Computed values

Formula, Space group, Case, Method, Calculated band-gap energy [eV]
K2AgCaF6, P4/mmm, -, HSE06, 0.00
MgZn3Se2Te2, P3m1, "-3.6% biaxial strain in the (0001) plane, other dimensions held", r²SCAN, 1.30